KCaGeCl5 (space group C2/c)
functional: r²SCAN+rVV10
energy above hull (E_hull): 73 meV per atom
cohesive energy per atom: 3.67 eV atom⁻¹
density ρ: 2.33 g/cm^3

Li2UO4 (space group Pnma)
functional: DFT (r2SCAN)
energy above hull (E_hull): 0.0 meV per atom
cohesive energy per atom: 5.77 eV atom⁻¹
density ρ: 6.44 g/cm^3
E_form (SOC): -2.952 eV atom⁻¹
measured: formation enthalpy = -463.31 kcal/mol, or -2.8702 eV/atom (α, 298 K, solution-reaction calorimetry)

CaZrTeO6 (space group P312)
functional: DFT (r2SCAN)
energy above hull (E_hull): 49 meV per atom
cohesive energy per atom: 5.52 eV atom⁻¹
density ρ: 4.78 g/cm^3
E_form (SOC): -2.505 eV atom⁻¹

NbIrSe4 (space group Cm)
functional: r²SCAN+rVV10
energy above hull (E_hull): 10 meV per atom
cohesive energy per atom: 4.94 eV atom⁻¹
density ρ: 7.60 g/cm^3
E_form (SOC): -0.742 eV atom⁻¹